Calculated properties

r²SCAN with HSE06 band edges predicts that Na vacancy in Na4AgF5 (space group Immm) (site 4i at 0 0 0.4, in the growth that favours it most) (remark: further charges may be stable; Its formation energy is below zero at every Fermi level, so either the crystal takes up this defect in bulk, or a competing phase that would limit it isn't listed) has a formation energy with Fermi level in mid gap of -0.74 eV.

r²SCAN with HSE06 band edges predicts that a vacancy on the Se sublattice (V_Se) in orthorhombic Ge4Se3S (space group Pmn21) (site 4b at 0.25 0.27 0.95, in the growth that favours it most) (remark: further charges may be stable; By its imaginary polar vibration the perfect crystal would distort at 0 K, and these numbers are for the undistorted form) has a formation energy with Fermi level in mid gap of 1.18 eV.

r²SCAN+rVV10 with HSE06 band edges gives an Al self-interstitial (Al_i) in dehydroxylated pyrophyllite (Al2Si4O11) (space group P-1) (in the growth that favours it most) a formation energy with Fermi level in mid gap of 4.19 eV.

r²SCAN with HSE06 band edges predicts that Ga on the Si site (Ga_Si) in monoclinic BaRh2Si9 (space group C2/c) (site 8f at 0.0 0.34 0.52, in the growth that favours it most) has a formation energy with Fermi level in mid gap of 0.62 eV.

r²SCAN with HSE06 band edges gives N on the O site (N_O) in cubic Ba2TiSnO6 (space group Fm-3m) (in the growth that favours it most) a formation energy with Fermi level in mid gap of 2.52 eV.

r²SCAN with HSE06 band edges predicts that the H interstitial (H_i) in tetragonal Sr2ZnN2 (space group I4/mmm) (in the growth that favours it most) (remark: further charges may be stable) has a formation energy with Fermi level in mid gap of 0.34 eV.

r²SCAN+rVV10 with HSE06 band edges gives Mo on the Nb site (Mo_Nb) in cubic Au3NbTe4 (space group P-43m) (in the growth that favours it most) a formation energy with Fermi level in mid gap of 1.43 eV.

r²SCAN with HSE06 band edges predicts that N on O's site in Ba4Nb2TeO12 (space group R3m) (site 9b at 0.17 0.83 0.33, in the growth that favours it most) has a formation energy with Fermi level in mid gap of 3.97 eV.

r²SCAN with HSE06 band edges gives Cl on the S site (Cl_S) in tetragonal Cd4BeS5 (space group I-4) (site 2c at 0 0.5 0.25, in the growth that favours it most) a formation energy with Fermi level in mid gap of -0.16 eV.

r²SCAN with HSE06 band edges gives O on the P site (O_P) in monoclinic BaPt2P3 (space group P21/c) (site 4e at 0.07 0.12 0.57, in the growth that favours it most) (remark: further charges may be stable) a formation energy with Fermi level in mid gap of 2.37 eV.

r²SCAN+rVV10 with HSE06 band edges predicts that Re on Mo's site in 3R-MoSeS (space group R3m) (in the growth that favours it most) has a formation energy with Fermi level in mid gap of 0.70 eV.

r²SCAN with HSE06 band edges gives N on the O site (N_O) in tetragonal STO (space group P4mm) (site 1b at 0.5 0.5 0.02, in the growth that favours it most) (remark: further charges may be stable; By its imaginary polar vibration the perfect crystal would distort at 0 K, and these numbers are for the undistorted form) a formation energy with Fermi level in mid gap of 1.75 eV.

r²SCAN with HSE06 band edges gives an O self-interstitial (O_i) in orthorhombic KCa4(BO3)3 (space group Ama2) (in the growth that favours it most) (remark: further charges may be stable) a formation energy with Fermi level in mid gap of 0.67 eV.

r²SCAN with HSE06 band edges gives Al on the Zn site (Al_Zn) in orthorhombic Rb2ZnH4 (space group Pnma) (in equilibrium with the phases into which the crystal would decompose) a formation energy with Fermi level in mid gap of -0.19 eV.

r²SCAN+rVV10 with HSE06 band edges gives F on the Te site (F_Te) in monoclinic Mg2ZnTe3 (space group Cc) (site 4a at 0.38 0.08 0.14, in the growth that favours it most) a formation energy with Fermi level in mid gap of 1.83 eV.

r²SCAN with HSE06 band edges predicts that a vacancy on the Ta sublattice (V_Ta) in rhombohedral Li2TaNbO6 (space group R3) (in the growth that favours it most) has a formation energy with Fermi level in mid gap of 5.33 eV.

r²SCAN with HSE06 band edges predicts that O on the P site (O_P) in defect zinc-blende Si3P4 (in the growth that favours it most) has a formation energy with Fermi level in mid gap of 2.38 eV.

r²SCAN with HSE06 band edges gives Se on the S site (Se_S) in gudmundite (FeSbS) (in the growth that favours it most) a formation energy with Fermi level in mid gap of 0.15 eV.

r²SCAN with HSE06 band edges gives Si on the Ga site (Si_Ga) in tetragonal Sr2GaNbO6 (space group I4/m) (in the growth that favours it most) (remark: further charges may be stable) a formation energy with Fermi level in mid gap of -0.06 eV.

r²SCAN+rVV10 with HSE06 band edges gives Sn on Sb's site in Ca2Sb (space group I4/mmm) (in the growth that favours it most) (remark: further charges may be stable) a formation energy with Fermi level in mid gap of 0.54 eV.

r²SCAN with HSE06 band edges predicts that Zr on the La site (Zr_La) in A-type lanthana (in the growth that favours it most) (remark: further charges may be stable) has a formation energy with Fermi level in mid gap of -0.50 eV.

r²SCAN+rVV10 with HSE06 band edges predicts that Se vacancy in TlLaGeSe4 (space group Pbca) (site 8c at 0.09 0.66 0.7, in the growth that favours it most) (remark: further charges may be stable) has a formation energy with Fermi level in mid gap of 0.93 eV.

r²SCAN with HSE06 band edges predicts that Sr on the Ba site (Sr_Ba) in fluorite-type barium fluoride (in the growth that favours it most) has a formation energy with Fermi level in mid gap of 0.00 eV.

r²SCAN with HSE06 band edges gives a Na self-interstitial (Na_i) in tetragonal NaPrO2 (space group I41/amd) (in the growth that favours it most) (remark: further charges may be stable) a formation energy with Fermi level in mid gap of -0.02 eV.